Simulation summary

| Compound | Symmetry | Method | Result |
|---|---|---|---|
| CsFe(CN)3 | Fm-3m, #225 | r2SCAN+rVV10 | conventional cell volume 1091 Å³; number of formula units Z 8 |
| hexagonal MnPtGa | - | rev-vdW-DF2 | cell volume 88.68 Å³; number of formula units Z 2 |